V6Mn5Ge (Immm)
functional: r²SCAN+SOC
anisotropy constant K: 0.044 MJ/m³
magnetic anisotropy energy (MAE): 0.0041 meV per magnetic atom

TiRhIr2Al4 (R-3m)
functional: r²SCAN+SOC
anisotropy constant K: 2.94 MJ/m³
magnetic anisotropy energy (MAE): 2.0 meV per magnetic atom

FrVBr3 (P63/mmc)
functional: r²SCAN+SOC
anisotropy constant K: -0.091 MJ/m³
magnetic anisotropy energy (MAE): -0.090 meV per magnetic atom

C8H24MnN2Se10Sn4 (I-4)
functional: r²SCAN+SOC
anisotropy constant K: -0.028 MJ/m³
magnetic anisotropy energy (MAE): -0.13 meV per magnetic atom